DFT results

## Sb4SeS3I4 (Pm, #6)
PET-MAD-S 1.6+D3(BJ) (machine-learned potential) results
unit-cell volume: 365.8 Å³
number of atoms in the cell: 12

## Ag3AuS2 (R32, #155)
DFT (PBEsol) results
unit cell volume (hexagonal axes, Z = 3): 409.1 Å³

## TiNi2Pd (P4/mmm, #123)
r2SCAN meta-GGA results
unit cell volume: 50.38 Å³
number of atoms in the cell: 4

## InGaTe2 (I4/mcm, #140)
SevenNet-0 (machine-learned potential) results
volume of the unit cell (16 atoms): 504.5 Å³

## Ca4In6O13 (Iba2, #45)
HSE06 hybrid DFT results
conventional cell volume (Z = 4): 1288 Å³

## tin sesquioxide (Sn2O3) (P2_1/c, #14)
HSE06 hybrid DFT results
cell volume (Z = 4): 306.8 Å³

## Li2NaZnF6 (Fm-3m, #225)
HSE06 hybrid DFT results
unit cell volume (Z = 4): 530.5 Å³

## Hf2ZrNbO8 (Cmmm, #65)
r2SCAN meta-GGA results
cell volume (Z = 2): 297.7 Å³

## TaTiSiGe (Pm)
DFT (PBEsol) results
cell volume V (8 atoms): 122.5 Å³

## Li2N2S3O3 (C2, #5)
revPBE+D3(BJ) results
unit cell volume (Z = 2): 270.0 Å³

## Ta6O (C2/m)
DFT (PBEsol) results
volume of the unit cell: 449.8 Å³
number of formula units Z: 4
volume per atom: 16.06 Å³

## CaZnGe (P63/mmc)
r2SCAN+rVV10 results
volume of the unit cell: 127.8 Å³
number of formula units Z: 2

## Mg2Au5P2 (P4/mmm, #123)
HSE06 hybrid DFT results
volume of the conventional unit cell (Z = 1): 160.6 Å³

## Pb2SnS2Se (P-3m1, #164)
DFT-LDA results
volume of the conventional unit cell (Z = 1): 150.8 Å³

## GaAlO3 (Pnma, #62)
MACE-MPA-0 (machine-learned potential) results
unit cell volume (Z = 4): 182.1 Å³

## SnGeSi12 (R3m, #160)
PET-OMat-S (machine-learned potential) results
unit cell volume (hexagonal axes, Z = 3): 905.5 Å³

## molybdenum phosphide (MoP) (P6_3/mmc, #194)
rev-vdW-DF2 results
unit cell volume (Z = 2): 57.75 Å³
volume per atom: 14.44 Å³

## RuOsTe2Se2 (C2, #5)
r2SCAN meta-GGA results
volume of the conventional unit cell: 505.5 Å³
number of atoms in the cell: 24
volume per atom: 21.06 Å³

## MgCdS2 (I4_1/amd, #141)
HSE06 hybrid DFT results
cell volume (16 atoms): 304.3 Å³

## Na5AuAs2 (P6_3/mmc, #194)
r2SCAN+rVV10 results
unit-cell volume (Z = 2): 391.5 Å³

## ReMnB2 (Pmc2_1, #26)
r2SCAN meta-GGA results
unit-cell volume (Z = 2): 74.96 Å³
volume per atom: 9.370 Å³

## Ta3TiC4 (Pm-3m, #221)
DFT (PBE) results
conventional cell volume (8 atoms): 88.02 Å³

## Pt5In (Cmmm, #65)
SevenNet-0 (machine-learned potential) results
cell volume V: 196.5 Å³
number of formula units Z: 2
volume per atom: 16.38 Å³

## Hg2SiGeS2 (Pc)
PET-OMAD-S (machine-learned potential) results
unit cell volume: 255.6 Å³
number of formula units Z: 2